Calculated properties

HSE06 with spin–orbit coupling predicts that CdCu$_2$GeTeS$_3$ in #8 has an intrinsic S(600 K) along the σ$_{max}$ axis of -286 μV K⁻¹, an intrinsic S(900 K) along the σ$_{max}$ axis of -185 μV K⁻¹, a S (undoped, second-best conducting axis, 600 K) of -737 μV K⁻¹, a S (undoped, second-best conducting axis, 900 K) of -496 μV K⁻¹, a Seebeck coeff. (intrinsic, 3rd most conductive direction, 600 K) of -932 μV K⁻¹ and a Seebeck coeff. (intrinsic, 3rd most conductive direction, 900 K) of -607 μV K⁻¹.
r²SCAN gives Zn$_3$AgRh$_2$ in #65 a bulk elastic modulus of 163 GPa.
HSE06 gives a germanium atom occupying a boron lattice site in silver metaborate in #9 (remark: further charges may be stable) a (0/−1) level relative to the valence band maximum of 0.90 eV and a (0/−1) level's depth below the conduction band minimum of 1.87 eV.
r²SCAN predicts that monoclinic MgBaB2O5 in P2_1/c (at 600 K) has a 50% quantile of the κ$_L$-weighted phonon frequency distribution of 49 cm-1 and a 90% quantile of the κ$_L$-weighted phonon frequency distribution of 274 cm-1.
r²SCAN gives Al on Ti's site next to interstitial H in anatase TiO2 in I41/amd a binding energy of the complex (energy cost of separating the pair) for $\mathrm{Al_{Ti}}^{×}$ + $\mathrm{H_{i}}^{•}$ ⇌ ($\mathrm{Al_{Ti}}$-$\mathrm{H_{i}}$)$^{•}$ of 0.13 eV and a binding energy of the complex (energy cost of separating the pair) for $\mathrm{Al_{Ti}}$′ + $\mathrm{H_{i}}^{•}$ ⇌ ($\mathrm{Al_{Ti}}$-$\mathrm{H_{i}}$)$^{×}$ of 0.22 eV.
HSE06 gives Na4CoIr3S8 in R-3m a computed bandgap energy of 1.69 eV.
r²SCAN predicts that Au$_2$SrS$_4$ in #88 (300 K) has a lattice thermal conductivity κ$_L$ of an individual 100 nm crystallite along the a axis of 3.7 W/(m·K), an intragrain lattice thermal conductivity along b for a grain size of 100 nm of 3.7 W/(m·K) and an intragrain lattice thermal conductivity along c for a grain size of 100 nm of 4.4 W/(m·K).
r²SCAN predicts that a self-trapped hole polaron in SnGa$_4$S$_7$ in #7 has an E$_{ST}$ of 0.30 eV, a level energy relative to the VBM (E − E$_{VBM}$) of 1.02 eV and a lattice distortion energy of 0.72 eV.